Simulation summary

With r2SCAN, we obtain for Ba4PdO6 (R-3c) a rms displacement at 298 K (Ba, c) of 0.088 Å, a rms displacement at 298 K (Ba, perpendicular to c) of 0.090 Å, a rms displacement at 298 K (Pd, c) of 0.064 Å, a rms displacement at 298 K (Pd, perpendicular to c) of 0.067 Å, a rms displacement at 298 K (O, c) of 0.091 Å and a rms displacement at 298 K (O, perpendicular to c) of 0.094 Å.
Calculations on SrPd(PO4)2 (C2/c) with r2SCAN yield a rms displacement at 298 K (P, a) of 0.077 Å, a rms displacement at 298 K (P, b) of 0.064 Å, a rms displacement at 298 K (P, c) of 0.072 Å, a rms displacement at 298 K (O, a) of 0.091 Å, a rms displacement at 298 K (O, b) of 0.094 Å and a rms displacement at 298 K (O, c) of 0.095 Å.
Calculations on NiRhBO5 (P-1) with r²SCAN+U yield a rms displacement at 298 K (Ni, a) of 0.060 Å, a rms displacement at 298 K (Ni, b) of 0.066 Å, a rms displacement at 298 K (Ni, c) of 0.082 Å, a rms displacement at 298 K (Rh, a) of 0.049 Å, a rms displacement at 298 K (Rh, b) of 0.051 Å and a rms displacement at 298 K (Rh, c) of 0.050 Å.
Calculations on GeSiS3 (P2_1/c, no. 14) with r²SCAN+rVV10 yield a rms displacement at 298 K (Ge, a) of 0.143 Å, a rms displacement at 298 K (Ge, b) of 0.146 Å, a rms displacement at 298 K (Ge, c) of 0.131 Å, a rms displacement at 298 K (Si, a) of 0.110 Å, a rms displacement at 298 K (Si, b) of 0.121 Å and a rms displacement at 298 K (Si, c) of 0.088 Å.
With r2SCAN, we obtain for NdAl3(BO3)4 (R32) a rms displacement at 298 K (O, c) of 0.081 Å and a rms displacement at 298 K (O, perpendicular to c) of 0.068 Å.
Calculations on Sr3Ni2O5 (Immm, no. 71) with r²SCAN+U yield a rms displacement at 298 K (Sr, a) of 0.069 Å, a rms displacement at 298 K (Sr, b) of 0.070 Å, a rms displacement at 298 K (Sr, c) of 0.068 Å, a rms displacement at 298 K (Ni, a) of 0.072 Å, a rms displacement at 298 K (Ni, b) of 0.054 Å and a rms displacement at 298 K (Ni, c) of 0.056 Å.
With r²SCAN+U+rVV10, we obtain for Rb4MnBr6 (R-3c, no. 167) a rms displacement at 298 K (Rb, c) of 0.161 Å, a rms displacement at 298 K (Rb, perpendicular to c) of 0.173 Å, a rms displacement at 298 K (Mn, c) of 0.129 Å, a rms displacement at 298 K (Mn, perpendicular to c) of 0.137 Å, a rms displacement at 298 K (Br, c) of 0.148 Å and a rms displacement at 298 K (Br, perpendicular to c) of 0.152 Å.
With r2SCAN, we obtain for Ca2SnMoO6 (P2_1/c, no. 14) a rms displacement at 298 K (Ca, a) of 0.081 Å, a rms displacement at 298 K (Ca, b) of 0.077 Å, a rms displacement at 298 K (Ca, c) of 0.086 Å, a rms displacement at 298 K (Sn, a) of 0.056 Å, a rms displacement at 298 K (Sn, b) of 0.055 Å and a rms displacement at 298 K (Sn, c) of 0.056 Å.